Computed values

| compound | symmetry | system | theory | remark | result |
|---|---|---|---|---|---|
| NH4PO2N2H4 | P21/c | - | r2SCAN+rVV10 | - | bulk modulus 27 GPa |
| V6Cr5Ga | Immm | - | r²SCAN | - | states at the Fermi level per eV per atom of its element (V 3d) 1.01; states at the Fermi level per eV per atom of its element (Cr 3d) 0.54; states at the Fermi level per eV per atom of its element (Ga 4s) 0.046; states at the Fermi level per eV per atom of its element (Ga 4p) 0.28 |
| theta-Al2O3 | - | vacancy–H complex (Va_{O}–H_{i}) | r²SCAN | - | metastable transition level above valence band (0/-1) 4.52 eV |
| BaAu3In | Cmcm | - | r²SCAN | - | mean Bader charge (Ba) 1.36 e; mean Bader charge (Au) -0.69 e; mean Bader charge (In) 0.71 e |
| AgAu2Sn4 | C2/m | - | r²SCAN | - | width of hyperbolic range 0.00 eV; mean interband ε2 from 800 to 2500 nm 60 |
| LiCr3O8 | C2/m | - | r2SCAN+U | - | field gradient Vzz (Li) -0.047 ×10²¹ V/m²; field gradient's asymmetry (Li) 0.70; quadrupole coupling size (Li) 0.046 MHz; highest NQR line (Li) 0.025 MHz |
| NaMn2MoF8 | Cmmm | - | HSE06 | - | theoretical least direct gap 4.67 eV |
| C14H14IN3O3S | P-1 | - | r2SCAN+rVV10 | - | field gradient Vzz (S) 3.20 ×10²¹ V/m²; field gradient's asymmetry (S) 0.22; quadrupole coupling size (S) 5.36 MHz; highest NQR line (S) 2.70 MHz; field gradient Vzz (I) 181 ×10²¹ V/m²; field gradient's asymmetry (I) 0.03 |
| V6CrAl | Amm2 | - | r²SCAN | - | field gradient Vzz (Cr) -1.78 ×10²¹ V/m²; field gradient's asymmetry (Cr) 0.20; quadrupole coupling size (Cr) 6.47 MHz; highest NQR line (Cr) 3.25 MHz; field gradient Vzz (Al) 0.46 ×10²¹ V/m²; field gradient's asymmetry (Al) 0.91 |
| SiP2Se6 | R3 | electrons | r2SCAN + SOC | - | Seebeck coefficient at 600 K (doping 1e+18 per cm³) -426 μV/K; Seebeck coefficient at 600 K (doping 1e+19 per cm³) -237 μV/K; Seebeck coefficient at 600 K (doping 1e+20 per cm³) -114 μV/K; Seebeck coefficient at 600 K (doping 1e+21 per cm³) -103 μV/K |
| GeTe(100) [Fm-3m]/6H SiC(10-10) heterojunction | - | - | r2SCAN+rVV10 with HSE06 band edges | - | valence offset (film less substrate) 2.01 eV; conduction offset (film less substrate) -0.62 eV |
| Rb2WO4 | C2/m | - | r²SCAN | - | electron mass (along b) 0.50 m_e; electron mass (at 4° from the normal to the bc plane) 0.55 m_e; electron mass (at 4° from c) 0.65 m_e |
| WNi2Zn | P4/mmm | - | r²SCAN | - | states at Fermi level with spin-orbit coupling 0.64 per eV per atom; cohesive energy with spin-orbit coupling 4.64 eV/atom |
| CrPt4Ni3 | I4/mmm | ε_[001] = -3.6%, uniaxial | PBEsol | - | net moment 0.42 μB per atom |
| TiV5Ga2 | P42/mcm | - | r²SCAN | - | volume 14.4 Å³ per atom |
| Tb3Au3Sb4 | I-43d | - | r²SCAN | - | elastic constant (C11) 144 GPa; elastic constant (C12) 59.8 GPa; elastic constant (C44) 45.0 GPa |
| Ca4GeP4 | P4_2/nmc | antisite P on the Ge sublattice, in the growth environment that most promotes this defect | r2SCAN with HSE06 band edges | further charges may be stable | formation energy with Fermi level in mid gap 0.76 eV |
| In2O3 | R-3 | - | r²SCAN | - | hole mass (in the ab plane) 3.0 m_e; hole mass (along c) 3.1 m_e |
| Y3Ir | Pnma | (100) surface, 7.2-Å-thick slab | TM | - | work function 3.09 eV |
| Rb2CeCoO4 | I-4 | - | r2SCAN+U | - | energy of formation -2.17 eV per atom |
| Hg4SiSe6 | Cc | - | r2SCAN+rVV10 | - | energy of formation -0.32 eV per atom |
| Ti2Ru6B | Fm-3m | - | HSE06 | without LO-TO splitting | top optical phonon 646 cm⁻¹ |
| FrNa2Be6(BO3)5 | C2 | - | r²SCAN | - | nearest neighbours (B–O) 1.36 Å; nearest neighbours (Be–O) 1.53 Å; nearest neighbours (Na–O) 2.35 Å; nearest neighbours (Fr–O) 3.24 Å |
| CaScGa2Al2 | P-3m1 | - | r²SCAN | - | energy of formation -0.48 eV per atom |
| NiCu | C2 | - | SevenNet-0 (machine-learned potential) | - | energy of formation 0.02 eV per atom |
| ScFe2 | Fd-3m | - | r²SCAN | - | density 5.96 g/cm³; energy above competing phases -76 meV/atom; cohesive energy 4.62 eV/atom; states at Fermi level 0.63 per eV per atom |
| Ca2Ir2Zn | Immm | - | r²SCAN | - | energy of formation -0.49 eV per atom |
| La2Ir2Ge | C2/c | - | r²SCAN | - | elastic constant (C11) 159 GPa; elastic constant (C12) 98.4 GPa; elastic constant (C13) 83.3 GPa; elastic constant (C22) 145 GPa; elastic constant (C23) 87.7 GPa; elastic constant (C33) 141 GPa |
| Tl2PbPuS4 | P2/m | - | r2SCAN+rVV10 | - | sizes of spin moments (with spin-orbit coupling, Pu) 3.89 μB |
| SmTl | Pm-3m | (111) surface, top layer Sm, then Tl and, on the other side, top layer Tl, then Sm | r²SCAN | - | mean surface energy 0.97 J/m²; mean tensile surface stress averaged over directions 1.2 N/m |
| BClBrI | P21/m | - | LDA | - | theoretical smallest direct gap 3.113 eV |
| Mg4CuAg3Sb4 | P-43m | - | LDA | - | density of states within about 0.4 eV of the Fermi level 0.134 states/eV per atom; energy of mixing from MgAgSb and MgCuSb in the F-43m structure 2.635 meV/atom |